DFT results

CdBe₂Se₃ in Fdd2, no. 43 | r²SCAN (remark: signs depend on the cell's orientation) | piezoelectric coefficient e15 0.06 C/m2 | piezoelectric coefficient e24 0.00 C/m2 | piezoelectric coefficient e31 0.02 C/m2 | piezoelectric coefficient e32 -0.03 C/m2 | piezoelectric coefficient e33 0.01 C/m2
NaSrAs in P6̄2m, no. 189 | r2SCAN+rVV10 and r2SCAN (remark: signs depend on the cell's orientation) | piezoelectric coefficient e11 -0.10 C/m2
BaNb₂F₁₂ in P1, no. 1 | r²SCAN (remark: signs depend on the cell's orientation) | piezoelectric coefficient e11 0.14 C/m2 | piezoelectric coefficient e12 -0.07 C/m2 | piezoelectric coefficient e13 -0.01 C/m2 | piezoelectric coefficient e14 -0.03 C/m2 | piezoelectric coefficient e15 -0.03 C/m2 | piezoelectric coefficient e16 0.03 C/m2
Sr₂FeScO₅ in Cmc2₁, no. 36 | r2SCAN+U and HSE06 (remark: signs depend on the cell's orientation) | piezoelectric coefficient e15 0.42 C/m2 | piezoelectric coefficient e24 -0.30 C/m2 | piezoelectric coefficient e31 0.15 C/m2 | piezoelectric coefficient e32 -0.66 C/m2 | piezoelectric coefficient e33 0.50 C/m2
silver lanthanum molybdate in I4̄, no. 82 | r²SCAN (remark: signs depend on the cell's orientation) | piezoelectric coefficient e14 -0.10 C/m2 | piezoelectric coefficient e15 -0.22 C/m2 | piezoelectric coefficient e31 -0.08 C/m2 | piezoelectric coefficient e36 0.20 C/m2
MnInGaF₆ in P312, no. 149 | r2SCAN+U and HSE06 (remark: signs depend on the cell's orientation) | piezoelectric coefficient e14 0.00 C/m2 | piezoelectric coefficient e22 -0.33 C/m2